Simulation summary

MAB phase Mn2AlB2 [#65] was studied in DFT-r2SCAN, where its bulk modulus B equals 137 GPa. UCoB4 [#55] was studied in DFT-r2SCAN, where its bulk modulus B equals 216 GPa. Within r2SCAN+U, SrNbV2O8 [#164] is found to have a bulk modulus B of 77 GPa. Within DFT-r2SCAN, V2WMo [#216] is found to have a bulk modulus B of 245 GPa. La2Rh5C3 [#127] was studied in DFT-r2SCAN, where its bulk modulus B equals 168 GPa. Within DFT-PBEsol, HfZr2O [Cmmm] is found to have a bulk modulus B of 140 GPa. Within r2SCAN+rVV10, C14H34N4O4 [#2] is found to have a bulk modulus B of 18 GPa. Na2SrPbCl6 [R3] was studied in MACE-MPA-0 (machine-learned potential), where its bulk modulus B equals 20 GPa. Within DFT-PBEsol, Ir4Ga3Ge [#123] is found to have a bulk modulus B of 241 GPa. PtCuZn4 [#12] was studied in PET-OMAD-S (machine-learned potential), where its bulk modulus B equals 133 GPa. YAlCO [#166] was studied in MACE-MPA-0 (machine-learned potential), where its bulk modulus B equals 156 GPa. Within DFT-r2SCAN, MgCrPd6 [#123] is found to have a bulk modulus B of 155 GPa.